DFT results

SOGGA11 gives monoclinic MoW2Mn6Pt3 (space group C2/m, no. 12) (remark: doubtful: it includes the strain energy of another functional's geometry) a mixing energy relative to MoMn2Pt and WMn2Pt in the P4/mmm structure of 0.333 meV per atom.